First-principles data

[r²SCAN] Sc4CoRu2Ga in R-3m, rhombohedral (remark: metallic, and in good metals electrons carry most of the heat): B/G = 2.52, longitudinal sound velocity vL = 5.37 km s⁻¹, S-wave velocity VS = 2.74 km s⁻¹, average sound velocity = 3.07 km s⁻¹, Debye temperature (ΘD) = 357 K, minimum phonon thermal conductivity = 0.92 W/mK
[r²SCAN+rVV10] C9H10Br2N2O3 in P-1: B/G = 2.97, longitudinal sound velocity vL = 2.93 km s⁻¹, S-wave velocity VS = 1.41 km s⁻¹, average sound velocity = 1.59 km s⁻¹, Debye temperature (ΘD) = 213 K, minimum phonon thermal conductivity = 0.65 W/mK
[r²SCAN] MgIn6Bi in C2/m, monoclinic (remark: metallic, and in good metals electrons carry most of the heat): B/G = 3.56, longitudinal sound velocity vL = 2.76 km s⁻¹, S-wave velocity VS = 1.25 km s⁻¹, average sound velocity = 1.41 km s⁻¹, Debye temperature (ΘD) = 137 K, minimum phonon thermal conductivity = 0.31 W/mK
[r²SCAN] MgGaAl2 in P4/mmm (remark: metallic, and in good metals electrons carry most of the heat): B/G = 1.99, longitudinal sound velocity vL = 5.64 km s⁻¹, S-wave velocity VS = 3.09 km s⁻¹, average sound velocity = 3.45 km s⁻¹, Debye temperature (ΘD) = 397 K, minimum phonon thermal conductivity = 0.99 W/mK
[r²SCAN] Y2HfO5 in Pnma, orthorhombic: B/G = 1.97, longitudinal sound velocity vL = 5.86 km s⁻¹, S-wave velocity VS = 3.22 km s⁻¹, average sound velocity = 3.59 km s⁻¹, Debye temperature (ΘD) = 442 K, minimum phonon thermal conductivity = 1.2 W/mK
[r²SCAN] Nd3NiAlS7 in P6_3, hexagonal: B/G = 1.96, longitudinal sound velocity vL = 4.78 km s⁻¹, S-wave velocity VS = 2.64 km s⁻¹, average sound velocity = 2.94 km s⁻¹, Debye temperature (ΘD) = 313 K, minimum phonon thermal conductivity = 0.72 W/mK
[r²SCAN] Gd4Ni13C4 in Cmmm (remark: metallic, and in good metals electrons carry most of the heat): B/G = 2.54, longitudinal sound velocity vL = 5.36 km s⁻¹, S-wave velocity VS = 2.73 km s⁻¹, average sound velocity = 3.05 km s⁻¹, Debye temperature (ΘD) = 388 K, minimum phonon thermal conductivity = 1.1 W/mK
[r²SCAN+U] LaMo2O6 in P2_1, monoclinic: B/G = 2.84, longitudinal sound velocity vL = 5.85 km s⁻¹, S-wave velocity VS = 2.87 km s⁻¹, average sound velocity = 3.22 km s⁻¹, Debye temperature (ΘD) = 398 K, minimum phonon thermal conductivity = 1.1 W/mK
[r²SCAN] ScAlF6 in Fm-3m, cubic: B/G = 2.01, longitudinal sound velocity vL = 8.29 km s⁻¹, S-wave velocity VS = 4.53 km s⁻¹, average sound velocity = 5.06 km s⁻¹, Debye temperature (ΘD) = 627 K, minimum phonon thermal conductivity = 1.7 W/mK
[r²SCAN] TiTaZn4 in F-43m (remark: metallic, and in good metals electrons carry most of the heat): B/G = 1.76, longitudinal sound velocity vL = 5.18 km s⁻¹, S-wave velocity VS = 2.95 km s⁻¹, average sound velocity = 3.27 km s⁻¹, Debye temperature (ΘD) = 399 K, minimum phonon thermal conductivity = 1.0 W/mK
[r²SCAN+rVV10] CsPrZnTe3 in Cmcm: B/G = 1.77, longitudinal sound velocity vL = 2.62 km s⁻¹, S-wave velocity VS = 1.49 km s⁻¹, average sound velocity = 1.66 km s⁻¹, Debye temperature (ΘD) = 147 K, minimum phonon thermal conductivity = 0.28 W/mK
[r²SCAN] Ca4CuGa3 in Pmm2 (remark: metallic, and in good metals electrons carry most of the heat): B/G = 1.73, longitudinal sound velocity vL = 4.35 km s⁻¹, S-wave velocity VS = 2.48 km s⁻¹, average sound velocity = 2.76 km s⁻¹, Debye temperature (ΘD) = 279 K, minimum phonon thermal conductivity = 0.60 W/mK
[r²SCAN] MnPd9Ga2 in P4/mmm, tetragonal (remark: metallic, and in good metals electrons carry most of the heat): B/G = 3.81, longitudinal sound velocity vL = 4.62 km s⁻¹, S-wave velocity VS = 2.04 km s⁻¹, average sound velocity = 2.30 km s⁻¹, Debye temperature (ΘD) = 279 K, minimum phonon thermal conductivity = 0.81 W/mK
[r²SCAN] SrCu2ZnGa in Imm2, orthorhombic (remark: metallic, and in good metals electrons carry most of the heat): B/G = 3.01, longitudinal sound velocity vL = 3.95 km s⁻¹, S-wave velocity VS = 1.90 km s⁻¹, average sound velocity = 2.13 km s⁻¹, Debye temperature (ΘD) = 239 K, minimum phonon thermal conductivity = 0.61 W/mK
[r²SCAN+U+rVV10] MoO(PO4) in P4/n: B/G = 1.22, longitudinal sound velocity vL = 5.73 km s⁻¹, S-wave velocity VS = 3.59 km s⁻¹, average sound velocity = 3.95 km s⁻¹, Debye temperature (ΘD) = 523 K, minimum phonon thermal conductivity = 1.4 W/mK
[r²SCAN+U+rVV10] CuCoF6 in C2/m, monoclinic: B/G = 1.58, longitudinal sound velocity vL = 5.07 km s⁻¹, S-wave velocity VS = 2.97 km s⁻¹, average sound velocity = 3.29 km s⁻¹, Debye temperature (ΘD) = 438 K, minimum phonon thermal conductivity = 1.2 W/mK
[r²SCAN] Zr4CoRh in I422 (remark: metallic, and in good metals electrons carry most of the heat): B/G = 4.46, longitudinal sound velocity vL = 4.51 km s⁻¹, S-wave velocity VS = 1.87 km s⁻¹, average sound velocity = 2.12 km s⁻¹, Debye temperature (ΘD) = 235 K, minimum phonon thermal conductivity = 0.64 W/mK
[r²SCAN] Ta2NbGa in P4/mmm, tetragonal (remark: metallic, and in good metals electrons carry most of the heat): B/G = 2.27, longitudinal sound velocity vL = 4.84 km s⁻¹, S-wave velocity VS = 2.55 km s⁻¹, average sound velocity = 2.85 km s⁻¹, Debye temperature (ΘD) = 329 K, minimum phonon thermal conductivity = 0.83 W/mK
[r²SCAN] SrCuInS3 in P2_1/m, monoclinic: B/G = 1.88, longitudinal sound velocity vL = 4.65 km s⁻¹, S-wave velocity VS = 2.59 km s⁻¹, average sound velocity = 2.89 km s⁻¹, Debye temperature (ΘD) = 308 K, minimum phonon thermal conductivity = 0.70 W/mK
[r²SCAN] BiPdO3 in P2_1/m, monoclinic: B/G = 2.50, longitudinal sound velocity vL = 4.75 km s⁻¹, S-wave velocity VS = 2.43 km s⁻¹, average sound velocity = 2.72 km s⁻¹, Debye temperature (ΘD) = 345 K, minimum phonon thermal conductivity = 0.97 W/mK
[r²SCAN] Y2Ni4RuGe3 in P-4m2, tetragonal (remark: metallic, and in good metals electrons carry most of the heat): B/G = 2.68, longitudinal sound velocity vL = 5.25 km s⁻¹, S-wave velocity VS = 2.62 km s⁻¹, average sound velocity = 2.94 km s⁻¹, Debye temperature (ΘD) = 349 K, minimum phonon thermal conductivity = 0.93 W/mK
[r²SCAN] Sr2PdPt3Zn4 in P-4m2, tetragonal (remark: metallic, and in good metals electrons carry most of the heat): B/G = 3.47, longitudinal sound velocity vL = 3.72 km s⁻¹, S-wave velocity VS = 1.69 km s⁻¹, average sound velocity = 1.91 km s⁻¹, Debye temperature (ΘD) = 212 K, minimum phonon thermal conductivity = 0.55 W/mK
[r²SCAN] HoSnGe in Cmcm, orthorhombic (remark: metallic, and in good metals electrons carry most of the heat): B/G = 1.59, longitudinal sound velocity vL = 3.99 km s⁻¹, S-wave velocity VS = 2.33 km s⁻¹, average sound velocity = 2.59 km s⁻¹, Debye temperature (ΘD) = 269 K, minimum phonon thermal conductivity = 0.59 W/mK
[r²SCAN] Zr2Nb2Pt in I4/mmm, tetragonal (remark: metallic, and in good metals electrons carry most of the heat): B/G = 3.08, longitudinal sound velocity vL = 4.79 km s⁻¹, S-wave velocity VS = 2.28 km s⁻¹, average sound velocity = 2.57 km s⁻¹, Debye temperature (ΘD) = 286 K, minimum phonon thermal conductivity = 0.73 W/mK